Simulation summary

r2SCAN predicts that BaMgZn2Si2 (space group P-3m1) has a states at the Fermi level of 0.17 per eV per atom.
r2SCAN gives Sc2FeCu (space group Fm-3m) a states at the Fermi level of 0.93 per eV per atom.
r²SCAN+rVV10 predicts that triclinic HgIn₂ThBr₆ (mercury indium thorium bromide) (space group P1, No. 1) has a states at the Fermi level of 0.025 per eV per atom.
r2SCAN predicts that cubic intermetallic CoIrGa₂ (space group Fm-3m, No. 225) has a states at the Fermi level of 0.25 per eV per atom.
r2SCAN predicts that Y2AgAl3 (space group Cm) has a states at the Fermi level of 0.46 per eV per atom.
r2SCAN gives Hf3NbMn4 (space group Pmmm) a states at the Fermi level of 0.83 per eV per atom.
r²SCAN+rVV10 gives monoclinic intermetallic Ba₃SrPt (space group C2/m, No. 12) a states at the Fermi level of 0.64 per eV per atom.
r2SCAN gives orthorhombic intermetallic Nb₄Cr₃Ru (space group Pmmm, No. 47) a states at the Fermi level of 0.56 per eV per atom.
r²SCAN+rVV10 gives monoclinic Ba₂Zn₂SnAs₄ (barium zinc tin arsenide) (space group C2/m, No. 12) a states at the Fermi level of 0.046 per eV per atom.
r2SCAN gives orthorhombic indium (In) (space group Cmce, No. 64) a states at the Fermi level of 0.22 per eV per atom.
r2SCAN gives tetragonal intermetallic CrRh₅Al₄ (space group P4/mmm, No. 123) a states at the Fermi level of 0.49 per eV per atom.
r2SCAN gives monoclinic intermetallic Nb₃VMo (space group C2/m, No. 12) a states at the Fermi level of 0.91 per eV per atom.
r2SCAN gives cubic MgRuIrSb (magnesium ruthenium iridium antimonide) (space group F-43m, No. 216) a states at the Fermi level of 0.29 per eV per atom.
r2SCAN gives hexagonal Ta₂CrB₆ (tantalum chromium boride) (space group P6/mmm, No. 191) a states at the Fermi level of 0.20 per eV per atom.
r2SCAN predicts that trigonal intermetallic Cu₁₀GaAl₆ (space group P-31m, No. 162) has a states at the Fermi level of 0.20 per eV per atom.
r²SCAN+rVV10 predicts that Ba6Te5 (space group C2/m) has a states at the Fermi level of 0.47 per eV per atom.